Calculated properties

- K2P2S6 (space group Immm): r2SCAN+rVV10 and r2SCAN electron Frohlich coupling 2.71, electron polaron binding 57 meV, electron polaron mass 1.3 m_e, hole Frohlich coupling 3.40, hole polaron binding 72 meV, mean longitudinal polar phonon 21 meV